First-principles data

Calculations on the (10-10) surface of AsMoNi in P-62m (5.2 Å film) with PBEsol+DMFT yield a Sommerfeld coefficient γ of 11.139 mJ/(mol K²).